First-principles data

1. orthorhombic Lu4Pd3PtP4 in Fmm2, no. 42: r²SCAN unit cell volume 865.9 Å³, number of formula units Z 4